r2SCAN+rVV10 shifted to the HSE06 gap run on CsPdCl3 (#221) finished: absorption coefficient at 589 nm from direct transitions = 0.00 per μm, maximum theoretical PV efficiency for a 0.5-micrometer-thick absorber (direct absorption only) = 11.0 %
r2SCAN shifted to the HSE06 gap run on Fr2BiF6 (P-3m1) finished: absorption coefficient at 589 nm from direct transitions = 0.00 per μm